{"formula": "orthorhombic TiMoPt2", "sg": "Pmma", "xc": "r2SCAN", "theoretical density [g cm⁻³]": 14.56, "formation energy with respect to competing phases [meV per atom]": 62, "cohesive energy of the solid [eV atom⁻¹]": 6.10, "D(EF) [per eV per atom]": 0.49}
{"formula": "tetragonal Ta4AlPb", "sg": "I422", "xc": "r2SCAN", "theoretical density [g cm⁻³]": 14.19, "average nearest-neighbor distance ⟨dNN⟩ [angstrom]": 2.717, "lattice parameter a [angstrom]": 6.463, "length of lattice vector c [angstrom]": 5.368, "average nearest-neighbor distance at the 10-coordinate Pb site [angstrom]": 2.780}